Compound	Space group	System	Theory	Longest distance from H to its first shell of neighbours [Å]	Change in volume [%]
monoclinic C18H8N4O2	C2/m	at 1 GPa	r²SCAN+D3(BJ)	1.084	-5.097